First-principles data

* tetragonal PdTeI [P4_2/mmc]: r²SCAN unit-cell volume 366.5 Å³, number of formula units Z 4, volume per atom 30.54 Å³
* orthorhombic Ti4PtZn [Cmmm]: PET-OMAD-S (machine-learned potential) unit-cell volume (Z = 2) 187.2 Å³, volume per atom 15.60 Å³
* monoclinic Ba2Ca2SiGeO8 [Pm]: r²SCAN unit-cell volume (14 atoms) 218.6 Å³
* tetragonal ordered Cd0.5Zn0.5Se [P-4m2]: r²SCAN unit-cell volume (4 atoms) 102.6 Å³